Simulation summary

r²SCAN+rVV10 run on orthorhombic TlLiRb2Br5 (Cmc2_1) finished: Li–Br nearest-neighbor distance = 2.44 Å, Tl–Br nearest-neighbor distance = 2.86 Å, Rb–Br nearest-neighbor distance = 3.33 Å
r²SCAN+rVV10 run on Ge3As2Se6 (R-3m) finished: As–Se nearest-neighbor distance = 2.63 Å, Ge–Se nearest-neighbor distance = 2.75 Å